crystal & space group & method & result \\
\hline
MgIr4Al3 & Im-3m & PBEsol, harmonic & edge ratio ν_high/ν_low of the lowest-frequency vibrational band gap calculated with PBEsol (1 if no gap opens) 1.59; ZPE (PBEsol) 43.0 meV per atom; S_vib (298 K, PBEsol) 215.2 J/(mol K) \\
Hf2TaC3 & P-3m1 & DFT-PBEsol & minimum optical phonon frequency ω_min at the Γ point (imaginary modes negative) 107.2 cm⁻¹; α_V/3 (300 K) 5.235 ×10⁻⁶ K⁻¹; linear thermal expansivity normal to the c-axis at 300 K 5.350 ×10⁻⁶ K⁻¹; α_c at 300 K 5.004 ×10⁻⁶ K⁻¹; Grüneisen parameter at 300 K 1.694; heat capacity at 300 K under constant pressure 113.16 J/(mol K) \\